According to DFT (r2SCAN), Ir6Ni5Cr (C2/m, monoclinic) has a Cr magnetic moment of -1.91 μB.
According to hybrid DFT (HSE06), the In_{Al} defect in amorphous O0.625Al0.25Si0.125 (remark: this method failed its lab check; a learned potential made the glass; HSE06 spreads holes too much in silica) has a CTL standard deviation across sites, (0/-1), relative to E_VBM of 0.67 eV, a CTL standard deviation across sites, (-1/-2), relative to E_VBM of 0.50 eV and a CTL standard deviation across sites, (0/-2), relative to E_VBM of 0.49 eV.
According to revPBE0, BaLaS2F (P4/nmm) (+1% biaxial strain in the (100) plane) has a wavenumber of the lowest-lying optical phonon at the Brillouin zone centre (negative if imaginary) of 17.43 cm^-1.
According to DFT (r2SCAN), CeCm4N5 (R-3m, rhombohedral) has a ρλ along the worst axis of 203 ×10⁻¹⁶ Ω m² and a current spin polarization of 59 %.
At the DFT (r2SCAN) level, Pt2RuNi8 (P-1, triclinic) shows an average Ni Bader charge of 0.16 e, an average Ru Bader charge of 0.04 e and an average Pt Bader charge of -0.67 e.
At the hybrid DFT (HSE06) level, Pt3Se4 (R-3m, rhombohedral) shows a computed band gap in the presence of spin-orbit coupling of 0.00 eV.
At the DFT (r2SCAN) level, TeO3 (tellurium trioxide) (Pnna, orthorhombic) shows an electric field gradient V_zz at Te of -8.52 ×10²¹ V/m² and an EFG asymmetry parameter η at the Te site of 0.23.
According to DD-RSH-CAM, the N_{i} defect in MgCN2 (magnesium cyanamide) (P6_3/mmc, hexagonal) (remark: further charges may be stable) has a (0/+1) CTL above the VBM of 1.30 eV, a (0/+1) CTL below the CBM of 5.32 eV, a (-1/0) CTL above the VBM of 3.54 eV, a (-1/0) CTL below the CBM of 3.07 eV, a (-3/-1) CTL above the VBM of 4.88 eV and a (-3/-1) CTL below the CBM of 1.74 eV.
At the DFT (r2SCAN) level, NbZr2Ge2 (P4/mbm, tetragonal) shows a Fermi-level density of states of 0.38 per eV per atom.
At the r2SCAN shifted to the HSE06 gap level, OsGaLi4O6 (C2, monoclinic) shows a refractive index in the long-wavelength limit of 2.08, an ε_∞ of 4.33, an optical constant n at 589 nm of 2.18, an optical anisotropy Δn in the long-wavelength limit of 0.174, a Δn(589 nm) of 0.260 and an Abbe number of 9.6.
At the DFT (r2SCAN) level, MoTa15Zn8N32 (P1, triclinic) shows a maximum atomic magnetic moment μ_max of 0.33 μB, a J_s of 0.00 T and an E(lowest non-FM order) − E(FM) of -10 meV per magnetic atom.
At the r2SCAN with spin–orbit coupling level, CaTe2 (I4/mcm, tetragonal) (remark: The undoped crystal's own electrons and holes change the coefficient by 10 μV/K or more up to 10¹⁸ per cm³ at 300 K, up to 10¹⁹ at 600 K and up to 10²⁰ at 900 K, and the second set's often at heavier doping and lower temperature too. Those values, of which some even have their sign reversed, hang on the gap, and on giving electrons and holes the same relaxation time. r2SCAN usually makes a gap too narrow. HSE06 gives these bands a gap of 0.58 eV) shows an undoped electrical conductivity over relaxation time at 300 K of 0.020 ×10¹⁸ per Ω m s, an undoped electrical conductivity over relaxation time at 600 K of 0.80 ×10¹⁸ per Ω m s and an undoped electrical conductivity over relaxation time at 900 K of 3.4 ×10¹⁸ per Ω m s.
According to DFT (PBEsol), GaSn3 (Pm-3m, cubic) (in the Cu3Ga lattice) has an average DOS within approximately ±0.2 eV of the Fermi level of 0.385 states/eV per atom, a second-order elastic constant C11 of 801.2 GPa, a second-order elastic constant C12 of 821.5 GPa and a second-order elastic constant C44 of 219.6 GPa.
According to r2SCAN+U, MnFeSiO4 (Pnma) has a maximum atomic magnetic moment μ_max of 4.22 μB, a J_s of 0.00 T and an E(lowest non-FM order) − E(FM) of -18 meV per magnetic atom.
According to AMSET without the carriers' screening of phonons (r2SCAN's bands fitted to HSE06's, with spin-orbit coupling), Bi3YTe6 (R3m, rhombohedral) has a ratio of POP to total scattering rate for electrons in the pristine crystal at T = 600 K of 91 %, a best-to-worst-axis S²σ ratio at 600 K from AMSET, at the electron concentration that maximizes the best-axis S²σ of 25.1, a peak n-type thermoelectric power factor S²σ at 600 K along the most favorable axis, from AMSET of 16.6 μW/(cm K²), a σ (AMSET, n_e = 10¹⁹ cm⁻³, T = 600 K) of 121 S/cm and an electron mobility at n = 10¹⁹ cm⁻³ and 600 K (AMSET) of 52 cm²/(V s).
According to r2SCAN+rVV10, BaNa2GeTe4 (I-42m, tetragonal) has an average Na Bader charge of 0.85 e, an average Ba Bader charge of 1.38 e, an average Ge Bader charge of 0.44 e and an average Te Bader charge of -0.88 e.
At the DFT (r2SCAN) level, FeIr4CuGa2 (P4/mmm) shows a plasma frequency of 5.18 eV, an RMS Fermi velocity of 6.08 ×10⁵ m/s, a product of electrical resistivity ρ and carrier mean free path λ of 12.6 ×10⁻¹⁶ Ω m², a lowest free-carrier plasma energy of 4.95 eV, a largest principal plasma frequency of 5.30 eV and a ρλ product along the best axis of 11.9 ×10⁻¹⁶ Ω m².
According to DFT (r2SCAN), the (Va_{Si}–B_{Ge}) defect complex in zincblende SiGe (compositionally ordered alloy) has a (0/+1) CTL above the VBM of -0.02 eV, a (-1/0) CTL above the VBM of 0.25 eV and a (-2/-1) CTL above the VBM of 0.66 eV.
According to DFT (r2SCAN), In4Bi2S9 (P-3c1, trigonal) has a specific heat (300 K) of 0.304 J/(g K).
According to r2SCAN+rVV10, NdTeCl (P4/nmm, tetragonal) (T = 600 K) has a third- to second-order force ratio F_3/F_2 in percent at classical thermal displacements of 23, a 4ph percentage of the scattering rate of heat-carrying modes of 13 and a tunnelling contribution as a percentage of thermal conductivity of 7.
At the r2SCAN with hybrid band edges level, 4H-SiC with a GaLuO3 overlayer (remark: a learned potential made the glass) shows a valence band offset (VBO, barrier for holes) of 2.473 eV.
At the DFT (r2SCAN) level, LaSc3InN5 (P-3) shows a computed VBM–CBM gap of 0.23 eV.
At the DFT (r2SCAN) level, Rh3Ce3Si2 (Pnma, orthorhombic) shows a J_s of 0.20 T and a Fermi-level spin polarization of 48 %.
At the r2SCAN+U level, ZrFe2Sr3O9 (P-3m1, trigonal) shows an electric field gradient V_zz at Fe of 0.34 ×10²¹ V/m², an EFG asymmetry parameter η at the Fe site of 0.00, an electric field gradient V_zz at Zr of -1.71 ×10²¹ V/m², an EFG asymmetry parameter η at the Zr site of 0.00, a Zr quadrupolar coupling magnitude of 7.29 MHz and a highest pure quadrupole resonance frequency of zirconium of 2.19 MHz.
According to DFT (PBEsol), Ca2SnO4 (calcium orthostannate) (Pnma, orthorhombic) has a wavenumber of the lowest-lying optical phonon at the Brillouin zone centre (negative if imaginary) of 51.34 cm^-1, an average ε_∞ of 3.590 and a n_avg (long-wavelength limit, mean over directions) of 1.895.
At the r2SCAN+U shifted to the HSE06 gap level, UGaInCl6 (P-31c, trigonal) shows a computed excess of the optical onset over the energy gap of 0.53 eV, an E_onset (direct absorption, α = 10/μm) of 3.58 eV, a direct optical absorption coefficient α at λ = 589 nm of 0.00 per μm and an ideal PCE at 0.5 μm absorber thickness (direct transitions only) of 5.3 %.
At the DFT (r2SCAN) level, AlCrTiC (P6_3mc, hexagonal) shows a magnetization M of 0.00 Bohr magnetons per atom.
At the r2SCAN+rVV10 level, Bi2SbTe3 (P-3m1) shows a formation enthalpy of -0.17 eV/atom.
At the r2SCAN+rVV10 level, HfBaSe3 (Pnma, orthorhombic) (non-spin-polarized) shows a crystallographic density D_x of 6.79 g/cm3 and a crystal binding energy relative to isolated atoms of 5.35 eV/atom.
At the r2SCAN+rVV10 level, Bi3Cs2 (Fmmm, orthorhombic) shows a Bi 6s partial density of states at the Fermi level per eV per Bi atom of 0.00 and a Bi 6p partial density of states at the Fermi level per eV per Bi atom of 0.076.
According to r2SCAN+U, MoSn2TlF8 (P-1, triclinic) has a formation enthalpy of -2.45 eV/atom.
According to r2SCAN+U shifted to the HSE06 gap, AgW(PO4)2 (C2/m) has a refractive index in the long-wavelength limit of 1.88, an ε_∞ of 3.54, an optical constant n at 589 nm of 1.97, an optical anisotropy Δn in the long-wavelength limit of 0.035, a Δn(589 nm) of 0.092 and an E_onset (direct absorption, α = 1/μm) of 1.91 eV.